First-principles data

We ran r²SCAN on Lu₄P₃Bi (Pm-3m) and found that its polycrystalline shear modulus in the Voigt-Reuss-Hill approximation is 58.61 GPa, its VRH-averaged elastic modulus E is 141.6 GPa, its elastic stiffness constant C11 is 194.7 GPa, its elastic stiffness constant C12 is 23.72 GPa, its elastic stiffness constant C44 is 45.34 GPa and its Hill-averaged Poisson ratio is 0.208.
When C22H24N2O8 (P-1) is calculated with HSE06, the calculated smallest direct gap is 2.68 eV and the calculated SOC-corrected band gap is 2.68 eV.
We ran r²SCAN on GaRhO3 (R-3) and found that its modulus of rigidity is 92 GPa and its E-modulus is 244 GPa.
When ZnRb₂SeS (P2₁/m) is calculated with r²SCAN+rVV10 shifted to the HSE06 gap, the calculated E_onset − E_g is 0.07 eV, the lowest photon energy with direct absorption coefficient α_dir ≥ 10 μm⁻¹ is 4.10 eV, the α at 589 nm (direct transitions only) is 0.00 per μm and the η_max of an ideal 0.5 μm thick solar cell (direct transitions only) is 14.2 %.
We ran r²SCAN+U+rVV10 on CrBr₂Cl (C2/m) and found that its elastic constant C11 is 61.5 GPa, its elastic constant C12 is 15.5 GPa, its elastic constant C13 is 5.6 GPa, its elastic constant C22 is 74.1 GPa, its elastic constant C23 is 5.0 GPa and its elastic constant C33 is 26.0 GPa.
When LaFeTeO6 (P-31c) is calculated with HSE06, the largest magnitude of the magnetisation integrated over one Fe-centred atomic sphere is 4.06 μ_B.
When Al₃Au₄Mg (I4/mmm) is calculated with r²SCAN, the real part of the relative permittivity at 633 nm is -28 and the imaginary part of the dielectric function at 633 nm is 22.
We ran r²SCAN+rVV10 shifted to the HSE06 gap on C₆H₆Br₂O₃ (C2/c) and found that its lowest photon energy with direct absorption coefficient α_dir ≥ 1 μm⁻¹ is 4.59 eV, its calculated E_onset − E_g is 0.51 eV, its lowest photon energy with direct absorption coefficient α_dir ≥ 10 μm⁻¹ is 4.64 eV, its α at 589 nm (direct transitions only) is 0.00 per μm and its η_max of an ideal 0.5 μm thick solar cell (direct transitions only) is 0.0 %.
We ran LDA on Sc3InB4 (Pmmm) and found that its calculated E_g is 0.00 eV.
We ran r²SCAN on Sc3GaAl (Cmcm) and found that its elastic constant C11 is 152 GPa, its elastic constant C12 is 68.2 GPa, its elastic constant C13 is 6.8 GPa, its elastic constant C22 is 86.4 GPa, its elastic constant C23 is 68.6 GPa and its elastic constant C33 is 152 GPa.
When Li2MgCdBi2 (P-4m2) is calculated with MACE-MPA-0+D3(BJ) (machine-learned potential), the elastic stiffness constant C44 is 9.44 GPa, the Hill-averaged Poisson ratio is 0.377, the v_L (polycrystal) is 2.737 km/s, the transverse sound velocity v_t of the polycrystalline aggregate is 1.215 km/s and the Debye temperature Θ_D from the average sound velocity is 139.1 K.
When CuTl₂AsO₄ (P2₁) is calculated with r²SCAN, the thallium 6s occupation number per atom is 1.8, the occupied Tl 6s band center relative to the valence band maximum is -4.03 eV, the thallium 6p occupation number per atom is 0.7, the occupied Tl 6p band center relative to the valence band maximum is -3.59 eV, the copper 3d occupation number per atom is 9.6 and the occupied Cu 3d band center relative to the valence band maximum is -1.29 eV.
When Rh₂PtSe₅ (R-3m) is calculated with r²SCAN+rVV10, the heat of formation is -0.26 eV per atom.
When Cu₄RhPtMg₂ (I4/mmm) is calculated with r²SCAN (remark: without LO-TO splitting), the ω_max(Γ) is 333 cm⁻¹.
When K2Pt(CN)4 (Pccn) is calculated with r²SCAN with spin–orbit coupling, the valence-band spin splitting Δ_v is 0.00 meV, the spin-splitting parameter α of the valence band is 0.00 eV Å, the CB spin splitting is 0.00 meV and the k-linear conduction-band spin-splitting coefficient is 0.00 eV Å.
When FeB-type MnB (Pnma) (spins 90° spiral) is calculated with PBEsol, the largest atomic spin magnetic moment is 1.394 μ_B and the energy relative to the solution from a ferromagnetic initial guess is 66.43 meV per Mn atom.
We ran r²SCAN+rVV10 on Ga₂Cu₂Te₃S (C2) and found that its lattice contribution to the thermal conductivity along a at room temperature (Boltzmann transport, r2SCAN functional) is 8.38 W/m-K, its κ_ph(300 K) parallel to b from the Peierls–Boltzmann equation at the r²SCAN level is 8.08 W/m-K, its c-axis lattice thermal conductivity at room temperature from the Boltzmann transport equation with r2SCAN is 7.91 W/m-K, its mean free path above which phonons carry half of the heat at room temperature (Boltzmann transport, r²SCAN) is 121.5 nm, its isotopically pure average lattice thermal conductivity at room temperature (r2SCAN, BTE) is 8.26 W/m-K and its relative weight of four-phonon processes in the scattering of heat-conducting phonons at room temperature (r2SCAN Boltzmann transport) is 13.8 %.
We ran r²SCAN on AlTiGe (P4/nmm) and found that its unscreened intraband plasma energy is 3.22 eV, its minimum unscreened plasma energy over polarizations is 1.96 eV, its lowest-energy plasmon is 17.36 eV, its α_s (opaque sample) is 50 %, its visible light transmittance of a 10 nm film is 21 % and its hyperbolic spectral bandwidth Δ(ħω) is 0.00 eV.
When AgCuScY (P4mm) is calculated with PBEsol, the ⟨ρλ⟩ (orientational average) is 13.48 10⁻¹⁶ Ω m², the ab-plane ρ × λ is 11.46 10⁻¹⁶ Ω m², the ρλ along the c-axis is 20.85 10⁻¹⁶ Ω m², the Hill-averaged Poisson ratio is 0.305, the v_L (polycrystal) is 4.573 km/s and the transverse sound velocity v_t of the polycrystalline aggregate is 2.421 km/s.
We ran r²SCAN+rVV10 shifted to the HSE06 gap on C18H11BF2N2O2 (P21) and found that its calculated E_onset − E_g is 0.03 eV, its lowest photon energy with direct absorption coefficient α_dir ≥ 10 μm⁻¹ is 2.45 eV, its α at 589 nm (direct transitions only) is 0.00 per μm and its η_max of an ideal 0.5 μm thick solar cell (direct transitions only) is 13.7 %.
When Ni2PtZn4 (I4/mmm) is calculated with r²SCAN, the imaginary part of the dielectric constant due to interband transitions at 3 eV is 7.5 and the imaginary part of the dielectric constant due to interband transitions at 5 eV is 7.5.
When holes in MgCa₃O₄ (Cmmm) is calculated with HSE06 with spin–orbit coupling, the Seebeck coefficient S at T = 600 K and doping concentration 1e+18 cm⁻³ is 741 μV K⁻¹, the Seebeck coefficient S at T = 600 K and doping concentration 1e+19 cm⁻³ is 543 μV K⁻¹, the Seebeck coefficient S at T = 600 K and doping concentration 1e+20 cm⁻³ is 348 μV K⁻¹ and the Seebeck coefficient S at T = 600 K and doping concentration 1e+21 cm⁻³ is 170 μV K⁻¹.
When CeCs₂Br₂Cl₄ (I4/mmm) is calculated with r²SCAN+rVV10, the electric field gradient V_zz at Br is 5.74 ×10²¹ V/m², the η of the EFG at Br is 0.00, the Br quadrupolar coupling constant C_Q (absolute value) is 42.9 MHz, the Br NQR frequency ν_NQR (highest line) is 21.4 MHz, the electric field gradient V_zz at Cl is 1.91 ×10²¹ V/m² and the η of the EFG at Cl is 0.01.
When NpNa₂Cs₃Cl₉ (P-3m1) is calculated with r²SCAN+U, the J_s is 0.072 T.